DFT results

We ran r2SCAN+rVV10 on tetragonal Sr4As2O (001) on cubic RuSi (100) and found that its work of separation is 2.00 J m-2, its shortest nearest-neighbor distance across the interface is 2.56 Å and its interfacial dipole shift is -1.64 eV.

When Si on Hf's site next to interstitial O in HfZrO4 [Pc] (an ordered alloy) is calculated with PBE0, the association energy for Si(Hf)⁰ + O(i)⁰ ⇌ (Si(Hf)–O(i))⁰ (energy cost of separating the pair) is 0.92 eV and the association energy for Si(Hf)⁰ + O(i)²⁻ ⇌ (Si(Hf)–O(i))²⁻ (energy cost of separating the pair) is 0.97 eV.